Calculated properties

Pr2ScRhO6 (Pmc21) was studied in r2SCAN meta-GGA (remark: 4f moments left out), where its total magnetic moment equals 0.00 μB/formula unit.
Within HSE06 hybrid DFT, K2Ti2O3Se2 (C2/m) is found to have a total magnetic moment of 0.00 μB/formula unit.
Ga8AsP7 (F-43m) was studied in HSE06 hybrid DFT, where its total magnetic moment equals 0.00 μB/formula unit.
Within r2SCAN+rVV10, ZnAl (P63/mmc) is found to have a total magnetic moment of 0.00 μB/formula unit.